Q: What does r2SCAN give for BaSbO2F (space group No. 63)?
A: The mean Ba Bader volume is 25.2 Å^3, the mean Sb Bader volume is 20.4 Å^3, the mean O Bader volume is 14.3 Å^3 and the mean F Bader volume is 19.1 Å^3.

Q: What does r2SCAN give for MgZrGa (space group No. 139)?
A: The mean Mg Bader volume is 6.9 Å^3, the mean Zr Bader volume is 17.9 Å^3 and the mean Ga Bader volume is 31.9 Å^3.

Task: estimate the r2SCAN result for Sr6ZnTc2O12 (space group No. 12).
Answer: mean Sr Bader volume 16.5 Å^3, mean Zn Bader volume 8.1 Å^3, mean Tc Bader volume 9.3 Å^3 and mean O Bader volume 13.8 Å^3

Task: estimate the r2SCAN+rVV10 result for Na3GdBr3Cl3 (space group No. 146).
Answer: mean Na Bader volume 9.4 Å^3, mean Gd Bader volume 16.7 Å^3, mean Br Bader volume 40.9 Å^3 and mean Cl Bader volume 35.8 Å^3